Simulation summary

1. Ag4Pd7Ge6 (Im-3m, #229): r²SCAN unit cell volume 552.2 Å³, number of formula units Z 2, volume per atom 16.24 Å³
2. Ga6AlP2As5 (Cm): PBEsol+D3(BJ) unit cell volume 609.9 Å³, number of formula units Z 2
3. Rh2ZnGe (P4/mmm): MACE-MPA-0 (machine-learned potential) cell volume V 55.46 Å³, number of atoms in the cell 4
4. ZrIn (P4/mmm): r²SCAN volume of the conventional unit cell 43.88 Å³, number of formula units Z 1
5. Co4Nb3TaLa2 (C222, #21): HSEsol+SOC cell volume V 363.3 Å³, number of formula units Z 2, volume per atom 18.17 Å³
6. Ca4BaO5 (C2/m, #12): r²SCAN unit cell volume 305.7 Å³, number of formula units Z 2
7. Zn2SeTe (Pmn21, #31): TPSS cell volume V 205.4 Å³, number of formula units Z 2
8. AgPtPd2 (P4/mmm, #123): SevenNet-0 (machine-learned potential) cell volume V 64.31 Å³, number of formula units Z 1
9. Ga3In2N5 (I-4m2, #119): GGA-PBEsol cell volume 258.2 Å³, number of formula units Z 2
10. Ga3AlAs2Sb2 (Cm): GGA-PBE volume of the conventional unit cell 428.9 Å³, number of formula units Z 2, volume per atom 26.80 Å³
11. Lu2BiTe (R-3m): HSE volume of the conventional unit cell (hexagonal axes, 12 atoms) 344.7 Å³, volume per atom 28.72 Å³
12. Cs2N3Br (P4/mbm): mBEEF cell volume V (Z = 2) 352.5 Å³, volume per atom 29.38 Å³
13. Pd6GeSi2 (P-62m, #189): r²SCAN cell volume V 130.2 Å³, number of atoms in the cell 9, volume per atom 14.47 Å³
14. PbBe4TiO7 (F-43m): r²SCAN volume of the conventional unit cell (Z = 4) 460.2 Å³, volume per atom 8.850 Å³
15. SnInZn2Pd4 (P4/mmm, #123): PET-OMAD-S (machine-learned potential) cell volume 124.3 Å³, number of formula units Z 1
16. SnMg2GeN4 (I-4, #82): r²SCAN volume of the unit cell (16 atoms) 205.0 Å³
17. CoMnV6 (Cmmm, #65): HISS unit cell volume (Z = 6) 570.9 Å³
18. Hf2S3 (R-3, #148): r²SCAN conventional cell volume (hexagonal axes, 30 atoms) 608.4 Å³
19. NbTaRb2O6 (Imm2, #44): MACE-MPA-0 (machine-learned potential) cell volume (20 atoms) 282.7 Å³
20. Ti3GaN2 (P63/mmc, #194): r²SCAN unit cell volume (Z = 2) 141.0 Å³
21. Mg3SeTe2 (Cc, #9): PET-MAD-S 1.6 (machine-learned potential) unit cell volume 745.8 Å³, number of atoms in the cell 24
22. Cu2Zr2Mg (P4/mbm, #127): GGA-PBEsol conventional cell volume (Z = 2) 175.7 Å³
23. stannite ZnAg2SiS4: r²SCAN volume of the conventional unit cell 332.2 Å³, number of formula units Z 2
24. ZnCu4O3 (Pmmm, #47): r²SCAN unit cell volume (32 atoms) 359.4 Å³